First-principles data

| crystal | symmetry | method | result |
|---|---|---|---|
| ordered Ba0.5Sr0.5CuSeF | P4mm, #99 | DFT (r2SCAN) | rms displacement at 298 K (Se, c) 0.121 Å; rms displacement at 298 K (Se, perpendicular to c) 0.108 Å; rms displacement at 298 K (F, c) 0.113 Å; rms displacement at 298 K (F, perpendicular to c) 0.105 Å |
| ZnFe(PO4)2 | P21/m, #11 | r²SCAN+U | rms displacement at 298 K (Zn, a) 0.101 Å; rms displacement at 298 K (Zn, b) 0.092 Å; rms displacement at 298 K (Zn, c) 0.093 Å; rms displacement at 298 K (Fe, a) 0.083 Å; rms displacement at 298 K (Fe, b) 0.077 Å; rms displacement at 298 K (Fe, c) 0.080 Å |
| MgFeInO4 | Imma, #74 | r²SCAN+U | rms displacement at 298 K (In, a) 0.068 Å; rms displacement at 298 K (In, b) 0.057 Å; rms displacement at 298 K (In, c) 0.064 Å; rms displacement at 298 K (O, a) 0.074 Å; rms displacement at 298 K (O, b) 0.072 Å; rms displacement at 298 K (O, c) 0.072 Å |
| Ba3Fe2PtO9 | P63mc, #186 | r²SCAN+U | rms displacement at 298 K (O, c) 0.089 Å; rms displacement at 298 K (O, perpendicular to c) 0.088 Å |
| BaS4O13 | C2/c, #15 | DFT (r2SCAN) | rms displacement at 298 K (O, a) 0.153 Å; rms displacement at 298 K (O, b) 0.161 Å; rms displacement at 298 K (O, c) 0.169 Å |
| Sr2BN2F | Pnma, #62 | DFT (r2SCAN) | rms displacement at 298 K (Sr, a) 0.092 Å; rms displacement at 298 K (Sr, b) 0.093 Å; rms displacement at 298 K (Sr, c) 0.101 Å; rms displacement at 298 K (B, a) 0.093 Å; rms displacement at 298 K (B, b) 0.091 Å; rms displacement at 298 K (B, c) 0.093 Å |
| SrLaCuTe2S | Cmcm, #63 | r²SCAN+rVV10 | rms displacement at 298 K (Sr, a) 0.101 Å; rms displacement at 298 K (Sr, b) 0.108 Å; rms displacement at 298 K (Sr, c) 0.129 Å; rms displacement at 298 K (La, a) 0.085 Å; rms displacement at 298 K (La, b) 0.101 Å; rms displacement at 298 K (La, c) 0.090 Å |
| Cs2Sn(NH2)6 | P-3, #147 | r²SCAN+rVV10 | rms displacement at 298 K (H, c) 0.195 Å; rms displacement at 298 K (H, perpendicular to c) 0.212 Å |
| Ba4FeTi2O10 | Cmce, #64 | r²SCAN+U | rms displacement at 298 K (Ti, a) 0.064 Å; rms displacement at 298 K (Ti, b) 0.070 Å; rms displacement at 298 K (Ti, c) 0.066 Å; rms displacement at 298 K (O, a) 0.091 Å; rms displacement at 298 K (O, b) 0.090 Å; rms displacement at 298 K (O, c) 0.102 Å |
| chalcopyrite AgGaSe2 | I-42d, #122 | DFT (r2SCAN) | rms displacement at 298 K (Ag, c) 0.185 Å; rms displacement at 298 K (Ag, perpendicular to c) 0.180 Å; rms displacement at 298 K (Ga, c) 0.114 Å; rms displacement at 298 K (Ga, perpendicular to c) 0.115 Å; rms displacement at 298 K (Se, c) 0.134 Å; rms displacement at 298 K (Se, perpendicular to c) 0.118 Å |
| Sc2GeO5 | C2/c | DFT (r2SCAN) | rms displacement at 298 K (O, a) 0.085 Å; rms displacement at 298 K (O, b) 0.079 Å; rms displacement at 298 K (O, c) 0.077 Å |
| CsTlY2S4 | P-6m2, #187 | r²SCAN+rVV10 | rms displacement at 298 K (S, c) 0.094 Å; rms displacement at 298 K (S, perpendicular to c) 0.094 Å |
| CeCr(BO3)2 | R-3, #148 | r²SCAN+U | rms displacement at 298 K (Ce, c) 0.072 Å; rms displacement at 298 K (Ce, perpendicular to c) 0.087 Å; rms displacement at 298 K (Cr, c) 0.068 Å; rms displacement at 298 K (Cr, perpendicular to c) 0.059 Å; rms displacement at 298 K (B, c) 0.080 Å; rms displacement at 298 K (B, perpendicular to c) 0.070 Å |
| perovskite CaZrS3 | Pnma | DFT (r2SCAN) | rms displacement at 298 K (Ca, a) 0.096 Å; rms displacement at 298 K (Ca, b) 0.134 Å; rms displacement at 298 K (Ca, c) 0.118 Å; rms displacement at 298 K (Zr, a) 0.085 Å; rms displacement at 298 K (Zr, b) 0.087 Å; rms displacement at 298 K (Zr, c) 0.094 Å |
| Ti2Ni2GeSb | I-42d, #122 | DFT (r2SCAN) | rms displacement at 298 K (Ti, c) 0.069 Å; rms displacement at 298 K (Ti, perpendicular to c) 0.071 Å; rms displacement at 298 K (Ni, c) 0.070 Å; rms displacement at 298 K (Ni, perpendicular to c) 0.071 Å; rms displacement at 298 K (Ge, c) 0.067 Å; rms displacement at 298 K (Ge, perpendicular to c) 0.070 Å |
| Mg2ScTaO6 | R3, #146 | DFT (r2SCAN) | rms displacement at 298 K (Mg, c) 0.076 Å; rms displacement at 298 K (Mg, perpendicular to c) 0.071 Å; rms displacement at 298 K (Sc, c) 0.064 Å; rms displacement at 298 K (Sc, perpendicular to c) 0.062 Å; rms displacement at 298 K (Ta, c) 0.055 Å; rms displacement at 298 K (Ta, perpendicular to c) 0.054 Å |
| K4HgAs2 | R-3m | r²SCAN+rVV10 | rms displacement at 298 K (K, c) 0.197 Å; rms displacement at 298 K (K, perpendicular to c) 0.166 Å; rms displacement at 298 K (Hg, c) 0.134 Å; rms displacement at 298 K (Hg, perpendicular to c) 0.155 Å; rms displacement at 298 K (As, c) 0.135 Å; rms displacement at 298 K (As, perpendicular to c) 0.157 Å |
| ZnB2C8N8 | P-3m1 | r²SCAN+rVV10 | rms displacement at 298 K (N, c) 0.170 Å; rms displacement at 298 K (N, perpendicular to c) 0.187 Å |
| Sc2CrTeO8 | Cmmm, #65 | DFT (r2SCAN) | rms displacement at 298 K (Te, a) 0.049 Å; rms displacement at 298 K (Te, b) 0.057 Å; rms displacement at 298 K (Te, c) 0.047 Å; rms displacement at 298 K (O, a) 0.074 Å; rms displacement at 298 K (O, b) 0.082 Å; rms displacement at 298 K (O, c) 0.067 Å |
| Cu4PtO5 | P2/m, #10 | DFT (r2SCAN) | rms displacement at 298 K (Cu, a) 0.083 Å; rms displacement at 298 K (Cu, b) 0.068 Å; rms displacement at 298 K (Cu, c) 0.083 Å; rms displacement at 298 K (Pt, a) 0.069 Å; rms displacement at 298 K (Pt, b) 0.062 Å; rms displacement at 298 K (Pt, c) 0.070 Å |
| FeAsSe | P21/c, #14 | DFT (r2SCAN) | rms displacement at 298 K (Fe, a) 0.054 Å; rms displacement at 298 K (Fe, b) 0.053 Å; rms displacement at 298 K (Fe, c) 0.053 Å; rms displacement at 298 K (As, a) 0.062 Å; rms displacement at 298 K (As, b) 0.060 Å; rms displacement at 298 K (As, c) 0.063 Å |
| CuScF5 | C2/c | DFT (r2SCAN) | rms displacement at 298 K (F, a) 0.125 Å; rms displacement at 298 K (F, b) 0.123 Å; rms displacement at 298 K (F, c) 0.119 Å |
| columbite-type ZnV2O6 | - | DFT (r2SCAN) | rms displacement at 298 K (Zn, a) 0.082 Å; rms displacement at 298 K (Zn, b) 0.093 Å; rms displacement at 298 K (Zn, c) 0.076 Å; rms displacement at 298 K (V, a) 0.066 Å; rms displacement at 298 K (V, b) 0.066 Å; rms displacement at 298 K (V, c) 0.064 Å |
| Ba11In6O3 | I4/mcm, #140 | DFT (r2SCAN) | rms displacement at 298 K (Ba, c) 0.137 Å; rms displacement at 298 K (Ba, perpendicular to c) 0.136 Å; rms displacement at 298 K (In, c) 0.143 Å; rms displacement at 298 K (In, perpendicular to c) 0.125 Å; rms displacement at 298 K (O, c) 0.139 Å; rms displacement at 298 K (O, perpendicular to c) 0.120 Å |
| Li2EuGeS4 | I-42m, #121 | DFT (r2SCAN) | rms displacement at 298 K (Li, c) 0.174 Å; rms displacement at 298 K (Li, perpendicular to c) 0.125 Å; rms displacement at 298 K (Eu, c) 0.101 Å; rms displacement at 298 K (Eu, perpendicular to c) 0.105 Å; rms displacement at 298 K (Ge, c) 0.091 Å; rms displacement at 298 K (Ge, perpendicular to c) 0.085 Å |
| V5Ge3 | P63/mcm | DFT (r2SCAN) | rms displacement at 298 K (V, c) 0.075 Å; rms displacement at 298 K (V, perpendicular to c) 0.070 Å; rms displacement at 298 K (Ge, c) 0.071 Å; rms displacement at 298 K (Ge, perpendicular to c) 0.064 Å |
| Ca2Al2Se5 | P-3m1 | r²SCAN+rVV10 | rms displacement at 298 K (Ca, c) 0.110 Å; rms displacement at 298 K (Ca, perpendicular to c) 0.101 Å; rms displacement at 298 K (Al, c) 0.105 Å; rms displacement at 298 K (Al, perpendicular to c) 0.103 Å; rms displacement at 298 K (Se, c) 0.103 Å; rms displacement at 298 K (Se, perpendicular to c) 0.105 Å |
| Li3SrMnN3 | R-3, #148 | DFT (r2SCAN) | rms displacement at 298 K (Li, c) 0.098 Å; rms displacement at 298 K (Li, perpendicular to c) 0.106 Å; rms displacement at 298 K (Sr, c) 0.083 Å; rms displacement at 298 K (Sr, perpendicular to c) 0.080 Å; rms displacement at 298 K (Mn, c) 0.067 Å; rms displacement at 298 K (Mn, perpendicular to c) 0.060 Å |
| rhombohedral double perovskite La2NiMnO6 | - | r²SCAN+U | rms displacement at 298 K (La, c) 0.073 Å; rms displacement at 298 K (La, perpendicular to c) 0.072 Å; rms displacement at 298 K (Ni, c) 0.059 Å; rms displacement at 298 K (Ni, perpendicular to c) 0.060 Å; rms displacement at 298 K (Mn, c) 0.054 Å; rms displacement at 298 K (Mn, perpendicular to c) 0.054 Å |
| ordered BaTe0.25S0.75 | Cmmm, #65 | r²SCAN+rVV10 | rms displacement at 298 K (S, a) 0.110 Å; rms displacement at 298 K (S, b) 0.112 Å; rms displacement at 298 K (S, c) 0.108 Å |
| BaPr2MnS5 | I4/mcm, #140 | DFT (r2SCAN) | rms displacement at 298 K (S, c) 0.108 Å; rms displacement at 298 K (S, perpendicular to c) 0.107 Å |
| Rb2NaAlAs2 | Ibam, #72 | r²SCAN+rVV10 | rms displacement at 298 K (Al, a) 0.104 Å; rms displacement at 298 K (Al, b) 0.109 Å; rms displacement at 298 K (Al, c) 0.099 Å; rms displacement at 298 K (As, a) 0.108 Å; rms displacement at 298 K (As, b) 0.118 Å; rms displacement at 298 K (As, c) 0.100 Å |